Simulation summary

compound	space group	case	observed	functional	remark	result
CoNi5Pt6	Immm	-	-	DFT (r2SCAN)	-	ρλ along the worst axis 8.27 ×10⁻¹⁶ Ω m²; degree of transport spin polarisation 45 %
Pbcn Mo2C(010) on R-3c IrF3(01-12)	-	-	-	r2SCAN+rVV10 with HSE06 band edges	this method failed a lab check: a barrier's change between two metals on one substrate	electron injection barrier 2.41 eV; hole injection barrier 0.816 eV
Sn3Ge2Si	P3m1	-	-	DFT (r2SCAN)	-	volume per atom 28.4 Å³/atom
Sr2IrIn2	C2/m	-	-	DFT (r2SCAN)	-	width of the photon-energy range with hyperbolic dispersion 0.00 eV; mean imaginary part of the interband dielectric function from 800 to 2500 nm 29
ilmenite-type MgGeO3	-	-	-	HSE06 with spin-orbit coupling where it matters, over all directions	-	me* 0.36 m_0
Nb7S12	C2/m	-	-	r2SCAN+rVV10	-	bulk elastic modulus 66 GPa
HfF4	C2/c	-	-	DFT (r2SCAN)	-	single-axis rms displacement u_rms (Hf, 0 K) 0.026 angstrom; single-axis rms displacement u_rms (F, 0 K) 0.061 angstrom
Sc4Ti3SnO14	R-3m	-	-	DFT (r2SCAN)	-	calculated density 4.59 g cm⁻³; atomisation energy per atom 6.60 eV atom⁻¹
Sr7GeN6 (100)	Pbcn	terminated by Sr over Sr and N, from the bulk band edges	-	DFT (r2SCAN)	-	surface IP 1.99 eV
SrIn2Al2	I4/mmm	-	-	DFT (r2SCAN)	-	Re εr at 633 nm wavelength 2.1; imaginary part of the dielectric function at 633 nm 33
β-Ga2O3	C2/m	C on O's site next to a vacancy of O	-	hybrid DFT (HSE06)	the host may rearrange around C_O–v_O(+4); the host may rearrange around C_O(+2)	pairing energy (positive means attraction) for C_{O}^2+ + V_{O}^2+ → (C_{O}-V_{O})^4+ -0.61 eV
Mg3Au2Zn7	R-3m	-	-	DFT (r2SCAN)	-	Au 5d orbital occupancy per atom 9.8; centre of gravity of the occupied Au 5d states with respect to the Fermi energy -5.23 eV; Zn 3d orbital occupancy per atom 10; centre of gravity of the occupied Zn 3d states with respect to the Fermi energy -7.97 eV
K3PmHo2S6	C2/m	-	-	r2SCAN+rVV10 shifted to the HSE06 gap	-	RI (long-wavelength limit) 2.16; electronic contribution to the dielectric constant 4.67; index of refraction at 589 nm 2.26; Δn (long-wavelength limit) 0.107; Δn at 589 nm 0.135; Vd 15
C8H12Cl2CuN6	P21/c	-	-	r2SCAN+rVV10 shifted to the HSE06 gap	-	refractive index along c* at a wavelength of 589 nm 1.58; index of refraction for b-polarized light (589 nm) 1.69; a-axis refractive index at 589 nm 1.75
LiCuO2	C2/m	T = 300 K	-	DFT (r2SCAN)	-	cubic-to-harmonic force ratio in percent at classical thermal displacements 17; percent of heat-carrying phonon scattering due to four-phonon processes 17; percentage contribution of tunneling to thermal conductivity 2
amorphous Sn59Al25Ga16 oxide	-	-	-	r2SCAN+rVV10	a learned potential made the glass; this method failed its lab check; its conductivities tend to be low	Allen-Feldman thermal conductivity at 300 K 0.856 W m-1 K-1; α(300 K) 0.339 mm²/s
GdCuS2	P21/c	-	-	hybrid DFT (HSE06)	-	computed Eg^dir 2.19 eV
CaSnO3	R-3	-	CaSnO3 (Pnma): thermal conductivity 0.0327 W/(cm K), or 3.27 W/(m K) (ceramic, 318.7 K, sample density 5.08 g/cm3, water absorption 0.57%, longitudinal heat flow)	Boltzmann equation in r2SCAN	-	relative coherence contribution to the lattice thermal conductivity at 300 K (BTE, r2SCAN) 2.00 %; highest-to-lowest directional ratio of lattice thermal conductivity κl at 300 K obtained by solving the BTE with r2SCAN force constants 1.45; 300 K lattice thermal conductivity (LTC) in the lowest-κ direction from r2SCAN Boltzmann transport calculations 9.54 W m-1 K-1; mean fractional phonon linewidth at T = 300 K from r²SCAN Boltzmann transport calculations 1.50 %; BTE-calculated mean phonon thermal conductivity κph at 300 K using the r²SCAN functional 12.39 W m-1 K-1; direction-averaged κL (r2SCAN, 300 K, 20 nm grains) 4.08 W m-1 K-1
RhNi3Al4	P4/mmm	-	-	SevenNet-0 (machine-learned potential)	-	formation energy -0.77 eV atom⁻¹
Ag2ZnInS4	I-4	-	-	DFT (r2SCAN)	-	Drude plasma energy ħΩ_p 2.17 eV; vF,rms 2.34 ×10⁵ m/s; figure of merit ρ0λ 27.5 ×10⁻¹⁶ Ω m²; minimum plasma energy ħω_p 2.16 eV; largest principal value of ωp 2.18 eV; resistivity × MFP along the best axis 26.2 ×10⁻¹⁶ Ω m²
Ca3Fe2O7	Cmc2_1	-	-	r2SCAN+U	-	local magnetic moment on Fe 3.45 Bohr magnetons
NdBi2O4I	P4/mmm	p-type conduction	-	r2SCAN with spin–orbit coupling	-	Seebeck coefficient (1e+18 cm⁻³ doping, 300 K) 620 uV/K; Seebeck coefficient (1e+19 cm⁻³ doping, 300 K) 422 uV/K; Seebeck coefficient (1e+20 cm⁻³ doping, 300 K) 224 uV/K; Seebeck coefficient (1e+21 cm⁻³ doping, 300 K) 59 uV/K
BaCoF5	P212121	(001) surface, ending in 2 F over BaF	-	r2SCAN+U	-	scalar surface stress ½ Tr f (positive if tensile) 0.7 N/m
V6Ni16Si7	Fm-3m	-	-	r2SCAN, with independent particles	-	optical constant k of the film at 365 nm 2.82; 365 nm refractive index (RI) of the film 2.19